Calculated properties

PBEsol predicts that HoNiGe2 in Cmcm (remark: other calculations of this phase find no net moment) has a magnetic moment of 3.57 μB/formula unit.
HSE06 predicts that In3(PO4)2 in I-43d has a magnetic moment of 0.00 μB/formula unit.
r2SCAN+D4 gives ZrTiTe in P4/nmm a magnetic moment of 0.00 μB/formula unit.
r2SCAN+rVV10 predicts that NaSn4S8 in C2/m has a magnetic moment of 0.00 μB/formula unit.
PBEsol gives YCo2B2 in I4/mmm a magnetic moment of 0.00 μB/formula unit.
r2SCAN+rVV10 gives SmNiSb2 in P4/nmm (remark: 4f moments left out) a magnetic moment of 0.00 μB/formula unit.
r2SCAN gives Ti2TaSb in Fm-3m a magnetic moment of 0.00 μB/formula unit.
r2SCAN predicts that Ca2NiB in P-6m2 has a magnetic moment of 0.00 μB/formula unit.
r2SCAN+rVV10 predicts that CrSb3 in Im-3 has a magnetic moment of 3.0 μB/formula unit.
r2SCAN+rVV10 predicts that NaLiC2O4·8H2O in P-1 has a magnetic moment of 0.00 μB/formula unit.
r2SCAN+rVV10 predicts that HfOS in P213 has a magnetic moment of 0.00 μB/formula unit.
MS2 gives MnNiPdSe6 in P312 (remark: not the ground state) a magnetic moment of 3.14 μB/formula unit.
r2SCAN predicts that BaPbGaF7 in P-1 has a magnetic moment of 0.00 μB/formula unit.
HSE06 predicts that Na4WO5 in P-1 has a magnetic moment of 0.00 μB/formula unit.
PBEsol predicts that LaCo12B6 in R-3m has a magnetic moment of 6.19 μB/formula unit.
r2SCAN predicts that MgZnS2 in Pna21 has a magnetic moment of 0.00 μB/formula unit.